Simulation summary

Formula, Symmetry, Method, Conventional cell volume (12 atoms) [Å³]
ordered PbSn2S1.5Se1.5, P2/m, DFT (PBEsol), 308.8